Computed values

r²SCAN+rVV10 predicts that a-Hf$_{0.57}$Ti$_{0.23}$Mg$_{0.2}$O$_{x}$ (remark: a learned potential made the glass; this method failed its lab check; its conductivities tend to be low) has a vibrational thermal conductivity at 100 K in the Allen–Feldman model of 0.397 W m-1 K-1, a vibrational thermal conductivity at 150 K in the Allen–Feldman model of 0.569 W m-1 K-1, a vibrational thermal conductivity at 200 K in the Allen–Feldman model of 0.701 W m-1 K-1, a vibrational thermal conductivity at 250 K in the Allen–Feldman model of 0.799 W m-1 K-1, a vibrational thermal conductivity at 400 K in the Allen–Feldman model of 0.958 W m-1 K-1 and a vibrational thermal conductivity at 500 K in the Allen–Feldman model of 1.01 W m-1 K-1.
r²SCAN+rVV10 gives amorphous Zr53Al36Ta11 oxide (remark: a learned potential made the glass; this method failed its lab check; its conductivities tend to be low) a vibrational thermal conductivity at 600 K in the Allen–Feldman model of 1.19 W m-1 K-1.
r²SCAN+rVV10 gives a-Si$_{0.69}$Ba$_{0.25}$Al$_{0.06}$O$_{x}$ (remark: a learned potential made the glass; this method failed its lab check; its conductivities tend to be low) a vibrational thermal conductivity at 100 K in the Allen–Feldman model of 0.319 W m-1 K-1, a vibrational thermal conductivity at 150 K in the Allen–Feldman model of 0.424 W m-1 K-1, a vibrational thermal conductivity at 200 K in the Allen–Feldman model of 0.498 W m-1 K-1, a vibrational thermal conductivity at 250 K in the Allen–Feldman model of 0.553 W m-1 K-1, a vibrational thermal conductivity at 400 K in the Allen–Feldman model of 0.655 W m-1 K-1 and a vibrational thermal conductivity at 500 K in the Allen–Feldman model of 0.692 W m-1 K-1.
r²SCAN+rVV10 predicts that amorphous Si83H10N7 at 2.344 g/cm³ (remark: a learned potential made the glass; this method failed its lab check; its conductivities tend to be low) has a vibrational thermal conductivity at 100 K in the Allen–Feldman model of 0.413 W m-1 K-1, a vibrational thermal conductivity at 150 K in the Allen–Feldman model of 0.544 W m-1 K-1, a vibrational thermal conductivity at 200 K in the Allen–Feldman model of 0.620 W m-1 K-1, a vibrational thermal conductivity at 250 K in the Allen–Feldman model of 0.665 W m-1 K-1, a vibrational thermal conductivity at 400 K in the Allen–Feldman model of 0.725 W m-1 K-1 and a vibrational thermal conductivity at 500 K in the Allen–Feldman model of 0.742 W m-1 K-1.